Computed values

We ran DFT (r2SCAN) on MnCo (No. 221) and found that its Re(ε) at 633 nm is 9.1 and its imaginary dielectric function ε2(633 nm) is 14. We ran DFT (r2SCAN) on Y3Cu4Ge2Si2 (Immm) and found that its Re(ε) at 633 nm is 7.2 and its imaginary dielectric function ε2(633 nm) is 19. When BaNiAs (Pnma) is calculated with r2SCAN+rVV10, the Re(ε) at 633 nm is 3.0 and the imaginary dielectric function ε2(633 nm) is 11. We ran DFT (r2SCAN) on K2Pd3As (No. 166) and found that its Re(ε) at 633 nm is -0.72 and its imaginary dielectric function ε2(633 nm) is 11. When Cu2Ag3Au2 (Cmmm) is calculated with DFT (r2SCAN), the Re(ε) at 633 nm is -13 and the imaginary dielectric function ε2(633 nm) is 6.5. When CeBeH5 (No. 44) is calculated with DFT (r2SCAN), the Re(ε) at 633 nm is 6.8 and the imaginary dielectric function ε2(633 nm) is 3.0. When CePdAl (No. 189) is calculated with DFT (r2SCAN), the Re(ε) at 633 nm is -2.5 and the imaginary dielectric function ε2(633 nm) is 19. When Y8ZnTe4S3 (R-3m) is calculated with r2SCAN+rVV10, the Re(ε) at 633 nm is 0.19 and the imaginary dielectric function ε2(633 nm) is 7.3.